tetragonal diiron arsenide (No. 129) was studied in r2SCAN, where its unit cell volume (6 atoms) equals 78.12 Å³.
Pt3Ga2Sn2 (Cm) was studied in SevenNet-l3i5 (machine-learned potential), where its unit cell volume (14 atoms) equals 274.3 Å³ and its volume per atom equals 19.59 Å³.
AgCuTeO (P4/nmm) was studied in PBEsol, where its unit cell volume (Z = 2) equals 147.7 Å³ and its volume per atom equals 18.47 Å³.
Within r2SCAN, tetragonal C$_{3}$Sn (No. 115) is found to have a unit cell volume of 41.29 Å³ and a number of formula units Z of 1.
cubic MnNi$_{3}$S$_{4}$ (No. 215) was studied in PET-OMat-S (machine-learned potential), where its unit cell volume (Z = 1) equals 137.6 Å³.
monoclinic magnesium scandium sulfide (No. 12) was studied in PBEsol, where its unit cell volume (Z = 4) equals 519.1 Å³.
trigonal CoMg$_{5}$O$_{6}$ (No. 156) was studied in rigid-ion Morse (force field), where its unit cell volume (Z = 1) equals 144.6 Å³.
Within r²SCAN+rVV10, delafossite palladium cobalt oxide (No. 166) is found to have a unit cell volume (hexagonal axes) of 121.6 Å³ and a number of atoms in the cell of 12.
cubic NbWMo$_{2}$ (No. 225) was studied in PBEsol, where its unit cell volume equals 253.3 Å³ and its number of formula units Z equals 4.
monoclinic AgAu$_{4}$In$_{5}$ (No. 6) was studied in LDA, where its unit cell volume equals 204.8 Å³, its number of formula units Z equals 1 and its volume per atom equals 20.48 Å³.
Within EAM (force field), monoclinic TiMo$_{3}$W$_{2}$PtAl (No. 6) is found to have a unit cell volume (Z = 1) of 132.4 Å³.
orthorhombic LaSnBi (No. 63) was studied in r2SCAN, where its unit cell volume equals 379.6 Å³, its number of formula units Z equals 4 and its volume per atom equals 31.63 Å³.
Within PBEsol, cubic Zr$_{3}$AlB (No. 221) is found to have a unit cell volume (5 atoms) of 95.50 Å³ and a volume per atom of 19.10 Å³.
Within r2SCAN, orthorhombic Zr$_{2}$Ru$_{3}$PdSi$_{2}$Ge (No. 38) is found to have a unit cell volume (18 atoms) of 278.4 Å³.
Within PBEsol, cubic TiFeTe (No. 216) is found to have a unit cell volume of 196.1 Å³ and a number of formula units Z of 4.
Within MACE-MPA-0 (machine-learned potential), cadmium germanium diphosphide chalcopyrite is found to have a unit cell volume (16 atoms) of 371.2 Å³ and a volume per atom of 23.20 Å³.
C (Fd-3m) was studied in r2SCAN, where its unit cell volume (8 atoms) equals 45.24 Å³ and its volume per atom equals 5.655 Å³.
Within PBEsol, L12 Ni$_{3}$Pt is found to have a unit cell volume of 46.78 Å³ and a number of formula units Z of 1.
Within r2SCAN, tetragonal Ti$_{5}$NbIn$_{4}$ (No. 123) is found to have a unit cell volume of 189.8 Å³, a number of atoms in the cell of 10 and a volume per atom of 18.98 Å³.
orthorhombic Cs$_{5}$Co$_{2}$O$_{6}$(O$_{2}$) (No. 71) was studied in r²SCAN+U, where its unit cell volume equals 768.6 Å³, its number of atoms in the cell equals 30 and its volume per atom equals 25.62 Å³.
Within PET-OMat-S+D3(BJ) (machine-learned potential), orthorhombic Cd$_{4}$HgSe$_{2}$Te$_{3}$ (No. 44) is found to have a unit cell volume (20 atoms) of 645.5 Å³ and a volume per atom of 32.28 Å³.
orthorhombic TiRh$_{2}$Zn (No. 47) was studied in HSE06, where its unit cell volume (4 atoms) equals 55.63 Å³.
monoclinic Sn$_{2}$SeTe (No. 12) was studied in LDA, where its unit cell volume equals 447.5 Å³ and its number of atoms in the cell equals 16.
Within PBEsol, rhombohedral La$_{2}$Ru$_{3}$Pt (No. 166) is found to have a unit cell volume (hexagonal axes) of 333.5 Å³ and a number of formula units Z of 3.